First-principles data

SnRbF3 in No. 14 | r²SCAN | mean Bader charge (Rb): 0.91 e | mean Bader charge (Sn): 1.52 e | mean Bader charge (F): -0.81 e
Li2AgSbSe4 in I-4 | r2SCAN+rVV10 | calculated band gap: 1.17 eV
GeC2N4 in Pn-3m, on the lattice of SiC2N4 | PBEsol | calculated band gap: 4.64 eV
Hf2Sb3Te in No. 8 | r2SCAN+rVV10 | calculated band gap: 0.00 eV
Bi4Y2S9 in No. 165 | r2SCAN+rVV10 | energy above hull: 52 meV/atom | cohesive energy: 4.16 eV/atom | density: 5.45 g/cm³ | formation energy with spin-orbit coupling: -0.965 eV/atom
BiSbO3 in No. 58 | r2SCAN+rVV10 | exfoliation energy: 23.1 meV/Å² | exfoliation energy: 57 meV/atom | layer ionisation energy: 4.94 eV | layer electron affinity: 1.12 eV
manganese tetraboride (MnB4) in No. 71 | PBEsol+DMFT | largest lasting moment of a d shell in the paramagnet: 0.449 μB | largest instantaneous moment of a d shell: 1.800 μB | mass enhancement of the quasiparticles: 1.967
nitrogen dioxide (NO2) in No. 1 | rev-vdW-DF2 | net magnetic moment: 0.00 μB/atom